Simulation summary

## Pb5CdTe6 [C2/m]
PBEsol results
unit cell volume: 777.9 Å³
number of atoms in the cell: 24

## NiMnI4 [R-3m]
r2SCAN+U+rVV10 results
unit cell volume (hexagonal axes): 572.9 Å³
number of atoms in the cell: 18

## HgFeO3 [R-3c]
r²SCAN results
unit cell volume (hexagonal axes): 327.3 Å³
number of formula units Z: 6

## CsCl-type RuGa
r²SCAN results
unit cell volume: 27.01 Å³
number of atoms in the cell: 2

## Ca2PtNi3 [R-3m]
PBEsol results
unit cell volume (hexagonal axes): 280.8 Å³
number of formula units Z: 3

## Sn3Ge5 [P-43m]
SCAN results
unit cell volume: 216.7 Å³
number of formula units Z: 1
volume per atom: 27.08 Å³

## MgLa2Cu3Al4 [P-4m2]
r2SCAN+SOC results
unit cell volume (10 atoms): 198.8 Å³
volume per atom: 19.88 Å³

## SnGe2SiO8 [C2/m]
PBEsol results
unit cell volume: 231.4 Å³
number of formula units Z: 2

## CoBO3 [R-3c]
r²SCAN results
unit cell volume (hexagonal axes): 234.0 Å³
number of atoms in the cell: 30
volume per atom: 7.800 Å³

## Fr2CsCuF6 [Fm-3m]
HSE06 results
unit cell volume: 852.9 Å³
number of atoms in the cell: 40

## ordered In0.2Ga0.8P [I-4]
PBEsol results
unit cell volume (20 atoms): 421.0 Å³

## Ca4SbPO [I4mm]
r²SCAN results
unit cell volume (14 atoms): 334.0 Å³
volume per atom: 23.86 Å³